Compound & Space group & Theory & Remark & Alloy formation enthalpy from the I4/mmm parent compounds VAl$_3$ and VZn$_3$ [meV/atom] \\
\hline
intermetallic V$_2$Al$_5$Zn & Cmmm & BLYP & doubtful: it includes the strain energy of another functional's geometry & -12.16 \\